According to r²SCAN+rVV10 with HSE06 band edges, ML PtSe2 supported on PdTe2 (remark: this method failed a lab check: a barrier's change between two contacts, against spectra) has an n-SBH of 0.751 eV and a p-SBH of 0.991 eV. At the HSE06 level, MnHfF6 (space group Fm-3m, no. 225) shows a theoretical maximum bandgap in the neighbourhood of the Fermi energy of 5.824 eV, a theoretical energy gap between occupied and unoccupied states of 5.824 eV and a maximum spin magnetic moment on a single atom of 4.477 μB. At the PET-OMat-S (machine-learned potential) level, SrCaNCl (space group P-3m1, no. 164) shows a lowest zone-center optical phonon frequency (negative if imaginary) of 51.92 1/cm. At the a photovoltaic cell's simulation (drift-diffusion from r²SCAN+rVV10 and HSE06, with an input set by hand) level, Zn2SeS (space group Pca21, no. 29) (light: 405, lifetime: 1, gap: HSE06, bands: semilocal, shift: -0.2) (remark: with an input set by hand) shows a monochromatic cell efficiency η at 405 nm of 63.6 %, an open-circuit voltage under 405 nm laser illumination of 2.25 V, a short-circuit current per unit incident power under 405 nm laser illumination of 317 mA/W and a PV cell fill factor under monochromatic laser light at 405 nm of 89 %. At the HSE06 level, the point defect W_Zn in ZnInGaO4 (space group R3m, no. 160) shows an emission linewidth at room temperature for hole capture by the +3 charge state of 0.74 eV. According to r²SCAN with HSE06 band edges, 6H-SiC(000-1) contacted by Zr (remark: this method failed its lab check) has an n-SBH of 0.77 eV and a p-SBH of 2.14 eV. At the r²SCAN+rVV10 level, C13H8AgF3N4O3S2 (space group P-1) shows an occupation n_2p per N atom of 3.4, an occupied N 2p band center relative to the valence band maximum of -4.63 eV, an occupation n_1s per H atom of 0.7, an occupied H 1s band center relative to the valence band maximum of -6.34 eV, an occupation n_3p per S atom of 2.6 and an occupied S 3p band center relative to the valence band maximum of -4.87 eV. At the HSE06 level, rock-salt BaO shows a theoretical lowest direct bandgap of 3.32 eV and a theoretical band-gap energy (incl. SOC) of 3.28 eV. In the lab, it shows a smallest direct gap of 3.98 eV (NaCl type, single crystal, 2 K, direct gap at X point) and a band gap of 3.98 eV (NaCl structure, 2 K, direct, at X). According to r²SCAN shifted to the HSE06 gap, CsTlZnF6 (space group Imma) has a refractive index n (λ → ∞) of 1.53, a clamped-ion dielectric permittivity ε(∞) of 2.33, a n(589 nm) of 1.54, a static electronic birefringence of 0.037, a birefringence at a wavelength of 589 nm of 0.040 and an Abbe's number of 43. According to r²SCAN+rVV10 and r²SCAN, AgTeS (space group P1) has a conduction-band Fröhlich electron–phonon coupling constant of 0.564, a polaron binding energy for electrons of 11 meV, an effective mass of the electron polaron of 0.27 m_0, a hole–LO-phonon Fröhlich coupling αh of 0.786, a binding energy of the hole polaron of 15 meV and a m* (hole polaron) of 0.49 m_0. According to r²SCAN, Mg6IrAg2 (space group P-3m1, no. 164) has a density of electronic states at εF of 0.36 per eV per atom. At the r²SCANh level, LuScAl2O6 (space group Pmc21, no. 26) shows a V/N of 9.6 Å^3/atom. According to r²SCAN, HfTa3O6 (space group R-3) has a shear modulus of 73 GPa and a Young's modulus of elasticity of 189 GPa. According to HSE06, Cl on F's site in AlF3 (space group Cmcm) (site 16h at 0.18 0.11 0.53) has a (+1/+2) double donor level above the valence band of 1.41 eV, a (+1/+2) double donor level below the conduction band of 8.85 eV, a (0/+1) donor level above the valence band of 2.28 eV and a (0/+1) donor level below the conduction band of 7.98 eV. According to r²SCAN, YCoZn2 (space group Cmcm, no. 63) has a total magnetic moment per atom of 0.00 μB per atom. According to r²SCAN, Ruddlesden-Popper K3Zn2F7 (+2.4% biaxial strain parallel to (100), zero out-of-plane strain) has a lowest zone-center optical phonon frequency (negative if imaginary) of 64.13 1/cm, an average electronic part of the relative permittivity of 2.135 and a polarization-averaged long-wavelength refractive index of 1.461. According to PBEsol, CrCuTe4 (space group P2/m) (+1.5% biaxial strain in the (100) plane) has a lowest zone-center optical phonon frequency (negative if imaginary) of 51.67 1/cm. At the r²SCAN level, Ba3RhPd (space group P21/m) shows a K0 of 24 GPa. According to r²SCAN, Zr6PdP2 (space group P-62m, no. 189) has a zirconium 4d density of states at the Fermi energy per eV per zirconium atom of 0.88, a palladium 4d density of states at the Fermi energy per eV per palladium atom of 0.19 and a phosphorus 3p density of states at the Fermi energy per eV per phosphorus atom of 0.10. According to r²SCAN, Y2Mn3Al9 (space group Cmcm) has a plasma energy of 2.17 eV, an rms band velocity at the Fermi level of 3.15 ×10⁵ m/s, a ρ0λ product of 38.9 ×10⁻¹⁶ Ω m², a smallest principal plasma frequency of 1.91 eV, a maximum plasma energy ħω_p of 2.45 eV and a ρ0λ along the best axis of 27.8 ×10⁻¹⁶ Ω m². According to r²SCAN, HfPd4Al5 (space group P4/mmm, no. 123) has a Vzz at the Hf nucleus of 12.2 ×10²¹ V/m², an electric field gradient asymmetry η at the hafnium nucleus of 0.00, a magnitude of e²qQ/h at the Hf site of 995 MHz and a max. NQR freq. (Hf) of 213 MHz. According to r²SCAN with HSE06 band edges, the point defect Si_Zn in wurtzite-stannite Cu2ZnSiS4 (optimal growth conditions for forming the defect) has a formation energy ΔEf with the Fermi level at the center of the bandgap of 2.18 eV. According to r²SCAN+rVV10, a dilute Pd solute in HgTe (space group F-43m) (remark: it replaces Hg; with a chemical potential of -0.32 eV for the replaced atom) has an enthalpy of solution from the pure element of 0.34 eV. According to MACE-MPA-0 (machine-learned potential), Na2BiInTe4 (space group P2/m) (remark: without LO-TO splitting) has a maximum zone-center phonon frequency (no LO-TO splitting) of 135 1/cm.